DFT results

1. tetragonal Al1 Cu1 (P4/mmm, no. 123): DFT (PBE) cell volume V 26.93 Å³, number of formula units Z 1, volume per atom 13.46 Å³
2. rhombohedral Os3 Pd1 Pt1 Ru5 (R3m, no. 160): HSE06+D3 volume of the unit cell (hexagonal axes, 30 atoms) 399.6 Å³
3. rhombohedral Se2 Ti1 (R3m, no. 160): rVV10 conventional cell volume (hexagonal axes) 204.1 Å³, number of atoms in the cell 9
4. rhombohedral Ba1 Ga6 Sr1 Te8 (R-3m, no. 166): r²SCAN+rVV10 conventional cell volume (hexagonal axes, 48 atoms) 1690 Å³
5. hexagonal Al1 P1 (P6₃/mmc, no. 194): GFN1-xTB (tight binding) unit cell volume 84.03 Å³, number of atoms in the cell 4
6. triclinic C₆H₁₀Cl₄N₄Pt (P-1, no. 2): r²SCAN+D3(BJ)-ATM volume of the conventional unit cell (Z = 1) 310.5 Å³, volume per atom 12.42 Å³
7. hexagonal N4 Nb1 Si2 (P-6m2, no. 187): r2SCAN meta-GGA unit cell volume (Z = 1) 82.11 Å³, volume per atom 11.73 Å³
8. LaGaTe3 (Pmn21): r²SCAN+rVV10 unit cell volume 1925 Å³, number of atoms in the cell 60, volume per atom 32.08 Å³
9. orthorhombic Au3 K1 Sn3 (Pmmn, no. 59): r²SCAN+SOC volume of the conventional unit cell (Z = 2) 337.4 Å³
10. tetragonal Au6 Mn1 Ti1 (P4/mmm, no. 123): BEEF-vdW unit cell volume (Z = 1) 145.8 Å³
11. trigonal Cs3 O8 V2 Y1 (P-3m1, no. 164): PBE+U unit cell volume 279.4 Å³, number of formula units Z 1
12. pyrochlore La2Hf2O7 (Fd-3m): DFT (PBE) volume of the unit cell (88 atoms) 1273 Å³